Calculated properties

| crystal | space group | functional | formation energy per atom [eV/atom] |
|---|---|---|---|
| TiCrGe | No. 189 | PBEsol | -0.43 |
| Ba2YSb2 | Ibam | r2SCAN+rVV10 | -1.16 |